First-principles data

Task: estimate the r2SCAN meta-GGA result for Mg2SnSiO6 (R3).
Answer: mean linear thermal expansion coefficient at 300 K 6.952 10⁻⁶/K, thermal expansion coefficient across the c axis at 300 K 6.000 10⁻⁶/K, thermal expansion coefficient along the c axis at 300 K 8.858 10⁻⁶/K, mean Grüneisen parameter at 300 K 1.270, heat capacity at constant pressure at 300 K 173.3 J/(mol K) and entropy at 298.15 K 132.9 J/(mol K)

Task: estimate the r2SCAN meta-GGA result for NiSiTe (Pca21).
Answer: vibrational entropy (50 K) 6.0 J/(mol K), vibrational entropy (100 K) 24.3 J/(mol K), vibrational entropy (200 K) 60.3 J/(mol K), vibrational entropy (298 K) 86.4 J/(mol K), vibrational entropy (600 K) 136.2 J/(mol K) and vibrational entropy (1000 K) 174.0 J/(mol K)